Formula	Space group	System	Functional	Remark	Result
C₁₇H₁₃F₄NOS	P1̄	-	r2SCAN+rVV10	-	distance to the next valence band 0.06 eV
ScMg₅Pt₆	Cmmm	-	DFT-r2SCAN	-	field gradient Vzz (Sc) -1.99 ×10²¹ V/m²; field gradient's asymmetry (Sc) 0.31; quadrupole coupling size (Sc) 10.6 MHz; highest NQR line (Sc) 2.25 MHz
SrRuN₃	P2/m	-	DFT-r2SCAN	-	shear modulus 36.2 GPa; Young's modulus 94.7 GPa; Poisson ratio 0.31; density 5.24 g/cm³; hydrostatic bulk modulus 64.0 GPa; universal anisotropy index 7.9
Ru₅Si₃	Pbam	-	DFT-r2SCAN	-	elastic constant (C11) 325 GPa; elastic constant (C12) 176 GPa; elastic constant (C13) 219 GPa; elastic constant (C22) 456 GPa; elastic constant (C23) 208 GPa; elastic constant (C33) 474 GPa
rock-salt YSb	Fm-3m	holes	r2SCAN + SOC	The undoped crystal's own electrons and holes change the coefficient by 10 μV/K or more up to 10²¹ per cm³ at 300 K, up to 10²¹ at 600 K and up to 10²¹ at 900 K, and the second set's often at heavier doping and lower temperature too. Those values, of which some even have their sign reversed, hang on the overlap, and on giving electrons and holes the same relaxation time. r2SCAN can close a real gap. HSE06 gives these bands no gap	Seebeck coefficient at 900 K (doping 1e+18 per cm³) -21 μV/K; Seebeck coefficient at 900 K (doping 1e+19 per cm³) -21 μV/K; Seebeck coefficient at 900 K (doping 1e+20 per cm³) -19 μV/K; Seebeck coefficient at 900 K (doping 1e+21 per cm³) 14 μV/K
HfMn₂	R3̄m	-	DFT-r2SCAN	-	reflectance (450 nm) 53 %; reflectance (550 nm) 54 %; reflectance (633 nm) 55 %; reflectance (650 nm) 55 %
CsBr₂F	P4/mmm	-	r2SCAN+rVV10 shifted to the HSE06 gap	-	refractive index at long wavelengths 1.85; electronic permittivity 3.44; refractive index at 589 nm 1.94; birefringence at long wavelengths 0.766; birefringence at 589 nm 0.937; onset of direct absorption at 1 per μm 3.99 eV
melt-quenched amorphous 66.7PbO·33.3Ta₂O₅	-	-	r2SCAN+rVV10	a learned potential made the glass	density 7.98 g/cm³
andalusite (Al₂SiO₅)	-	Mg substituting for Al, 4e site at (0, 0, 0.24), most favorable growth conditions for the defect	r2SCAN with HSE06 band edges	further charges may be stable	formation energy with Fermi level at valence band top (charge 0) 1.12 eV; formation energy with Fermi level at valence band top (charge -1) 3.37 eV
Bi₂ScCrO₆	P2₁/c	-	r2SCAN+U	-	quadrupole coupling size (Sc) 2.80 MHz; highest NQR line (Sc) 0.556 MHz; field gradient Vzz (Cr) 0.38 ×10²¹ V/m²; field gradient's asymmetry (Cr) 0.52; quadrupole coupling size (Cr) 1.38 MHz; highest NQR line (Cr) 0.721 MHz
L-Mg₂NF (001) on cubic SnTe (100)	-	-	r2SCAN+rVV10	-	work of separation 0.56 J/m²; shortest distance across 2.19 Å; interface dipole -1.20 eV
Ru3Nb on amorphous Al2O3	-	-	r2SCAN with HSE06 band edges	a learned potential made the glass; doubtful	hole barrier 4.018 eV
Au₃Ag₂In₂	C2/m	(001) facet, 12.9 Å thick film	DFT-PBEsol	-	surface energy 1.01 J/m2
C₁₄H₂₀N₂S₂	P2₁/c	-	r2SCAN+rVV10	-	electrons per atom (filled shells, S 3p) 3.8; band centre from the valence band top (filled shells, S 3p) -3.67 eV
Cu₂NiS₃	Imm2	-	r2SCAN + SOC	-	orbital moments (spins along c, Ni) 0.063 μB
SrZn₃Sn₃	R3̄m	-	DFT-r2SCAN	-	permittivity at 633 nm (ε1) -2.9; permittivity at 633 nm (ε2) 22